Computed values

Ba3S4I2 (C2/m) was studied in r2SCAN+rVV10, where its net moment equals 0.00 μB per formula unit. Au2EuB2 (Fddd) was studied in PBE+U (remark: another spin order may be lower), where its net moment equals 7.08 μB per formula unit. Within r2SCAN+rVV10, Al8Sb7N (F-43m) is found to have a net moment of 0.00 μB per formula unit. Within r²SCAN, CuK2RbSi4 (Ama2) is found to have a net moment of 0.00 μB per formula unit. Pt3FeB2 (Fmm2) was studied in r2SCAN-L (remark: another spin order may be lower), where its net moment equals 2.77 μB per formula unit. Within r²SCAN, Al4Ni2CoIr (Amm2) (remark: another spin order may be lower) is found to have a net moment of 0.97 μB per formula unit. A-type Y2O3 (P-3m1) was studied in r²SCAN, where its net moment equals 0.00 μB per formula unit. Pd2Ni7B8 (C2/m) was studied in r²SCAN, where its net moment equals 0.00 μB per formula unit. Within r2SCAN+rVV10, AlSrGeH (P3m1) is found to have a net moment of 0.00 μB per formula unit. PtZnO3 (R-3) was studied in r²SCAN, where its net moment equals 0.00 μB per formula unit. Fe8Sb3As (I4mm) was studied in r2SCAN+rVV10 (remark: another spin order may be lower), where its net moment equals 21.68 μB per formula unit. Within r²SCAN, Co6AsP2 (Amm2) is found to have a net moment of 0.00 μB per formula unit. Within r2SCANh, manganese(IV) oxide (I4/m) is found to have a net moment of 0.00 μB per formula unit. copper(II) hexafluorozirconate (C2/m) was studied in r²SCAN (remark: other calculations of this phase find no net moment), where its net moment equals 1.00 μB per formula unit. Within r2SCAN+rVV10, matlockite-type lead bromofluoride is found to have a net moment of 0.00 μB per formula unit. Within r²SCAN, anti-La2O3-type Mg3Sb2 is found to have a net moment of 0.00 μB per formula unit. Tl8V2O9 (R-3m) was studied in r²SCAN, where its net moment equals 0.00 μB per formula unit. Within r²SCAN, Os3Sr2Si3 (P4/nmm) is found to have a net moment of 0.00 μB per formula unit. Within r2SCAN+rVV10, YFeO3 (P63/mmc) is found to have a net moment of 0.00 μB per formula unit. Rh3Sc5S12 (R-3) was studied in r²SCAN, where its net moment equals 0.00 μB per formula unit. tripotassium hexafluorocuprate (P21/c) was studied in r²SCAN (remark: the magnetic order is undecided), where its net moment equals 0.00 μB per formula unit. Within r²SCAN, B2 AlPt is found to have a net moment of 0.00 μB per formula unit. Within HSE, Mn2GeCl6 (P-31m) (remark: another spin order may be lower) is found to have a net moment of 10.00 μB per formula unit. MoPt15Se16 (Fmm2) was studied in r²SCAN (remark: the magnetic order is undecided), where its net moment equals 0.00 μB per formula unit. 2H-NbLiSe2 was studied in optB86b-vdW, where its net moment equals 0.00 μB per formula unit. ScCoRu (Imma) was studied in GGA-PBEsol, where its net moment equals 0.00 μB per formula unit. GaInCo4 (P-6m2) was studied in GGA-PBEsol (remark: another spin order may be lower), where its net moment equals 3.82 μB per formula unit. lead dihydroxide (P21/m) was studied in r2SCAN+rVV10, where its net moment equals 0.00 μB per formula unit. Within r²SCAN, chalcopyrite copper indium disulfide (I-42d) is found to have a net moment of 0.00 μB per formula unit. Al4FeY2Ge2 (I4/mmm) was studied in r²SCAN, where its net moment equals 0.00 μB per formula unit. Within r²SCAN, HfInYS4 (Cmcm) is found to have a net moment of 0.00 μB per formula unit. Within PBE+U, FeLuSr2O5 (Ima2) is found to have a net moment of 0.00 μB per formula unit.